Computed values

* CoCuAl3 in P3m1, no. 156: PET-OMat-S (machine-learned potential) unit-cell volume 71.06 Å³, number of atoms in the cell 5, volume per atom 14.21 Å³
* Co3NiAl3 in R3m: PET-OMat-S (machine-learned potential) unit-cell volume (hexagonal axes, Z = 3) 260.3 Å³
* BaSr2S3 in C2/c: HSE06 unit-cell volume 703.4 Å³, number of formula units Z 4
* GaAlAsSb in Pmm2, no. 25: PBEsol unit-cell volume 103.2 Å³, number of atoms in the cell 4, volume per atom 25.79 Å³
* MoAl4 in Cm, no. 8: r2SCAN+rVV10 unit-cell volume (Z = 6) 472.5 Å³, volume per atom 15.75 Å³
* B33 titanium nickelide: r2SCAN unit-cell volume (Z = 4) 108.2 Å³
* AgCu2InSe4 in I-42m, no. 121: PET-MAD-S 1.6 (machine-learned potential) unit-cell volume 380.9 Å³, number of formula units Z 2, volume per atom 23.81 Å³
* ScVSi in P4/nmm, no. 129: PBEsol unit-cell volume (Z = 2) 96.79 Å³
* W3Si2 in P4/mbm, no. 127: HISS+SOC unit-cell volume 140.3 Å³, number of atoms in the cell 10
* Mg2VO4 in I41/amd: r2SCAN+U unit-cell volume 288.7 Å³, number of atoms in the cell 28
* Zr5NiBi3 in P63/mcm, no. 193: r2SCAN unit-cell volume (Z = 2) 392.8 Å³
* InBr2Cl in P1, no. 1: rVV10 unit-cell volume 239.8 Å³, number of atoms in the cell 8
* LaY2Pt9 in R-3m, no. 166: r2SCAN unit-cell volume (hexagonal axes) 670.3 Å³, number of formula units Z 3, volume per atom 18.62 Å³
* Ba8As4OH2 in I4/mmm: r2SCAN unit-cell volume (30 atoms) 930.4 Å³
* diaspore (HAlO2) in Pnma, no. 62: MACE-MPA-0+D3(BJ) (machine-learned potential) unit-cell volume 118.8 Å³, number of formula units Z 4
* ScNbMn2 in P4/mmm, no. 123: rev-vdW-DF2 unit-cell volume (Z = 1) 59.52 Å³, volume per atom 14.88 Å³
* BST 50/50 in Cm, no. 8: rigid-ion Morse (force field) (remark: doubtful) unit-cell volume 249.0 Å³, number of atoms in the cell 20, volume per atom 12.45 Å³
* Ag4InBi in F-43m, no. 216: PET-OMAD-S (machine-learned potential) unit-cell volume (Z = 4) 483.5 Å³
* Sc2FeRuIn2 in Amm2, no. 38: PBEsol unit-cell volume (12 atoms) 206.9 Å³, volume per atom 17.24 Å³
* SrMg4Pd in Pmma: r2SCAN unit-cell volume (Z = 2) 299.5 Å³
* Pb3SeTe2 in C2/m, no. 12: r2SCAN unit-cell volume (24 atoms) 792.2 Å³, volume per atom 33.01 Å³
* Ge4SiC3 in R3m: PET-MAD-S 1.6 (machine-learned potential) unit-cell volume (hexagonal axes, Z = 3) 361.2 Å³
* WTaAl2 in Cmmm: r2SCAN unit-cell volume 127.1 Å³, number of atoms in the cell 8
* Mg2TaN3 in Cc, no. 9: r2SCAN+rVV10 unit-cell volume (Z = 4) 247.7 Å³
* FeCoPd2As2 in P-4m2, no. 115: r2SCAN (remark: doubtful) unit-cell volume 85.34 Å³, number of atoms in the cell 6
* Co3IrGe4 in Pm: r2SCAN unit-cell volume 107.8 Å³, number of atoms in the cell 8
* FeIr in P-6m2, no. 187: r2SCAN unit-cell volume 26.48 Å³, number of atoms in the cell 2, volume per atom 13.24 Å³
* C10H11ClO3 in Cc, no. 9: r2SCAN+rVV10 unit-cell volume 905.0 Å³, number of formula units Z 4, volume per atom 9.050 Å³
* ScTaNb2Mn2 in Imm2, no. 44: SevenNet-0 (machine-learned potential) unit-cell volume 200.0 Å³, number of formula units Z 2, volume per atom 16.67 Å³
* BiInO3 in Pnma: PBEsol unit-cell volume (Z = 4) 272.8 Å³
* TaNi7 in P-6m2, no. 187: HSE06 unit-cell volume 89.83 Å³, number of formula units Z 1, volume per atom 11.23 Å³
* CaPb4Se5 in I4/m, no. 87: r2SCAN unit-cell volume (Z = 2) 578.4 Å³